Calculated properties

LaY3Sb2Se2 (space group Pm); r²SCAN; unit cell volume (Z = 1) 225.0 Å³
InNbCu4 (space group F-43m); MACE-MPA-0 (machine-learned potential); cell volume (Z = 4) 342.5 Å³; volume per atom 14.27 Å³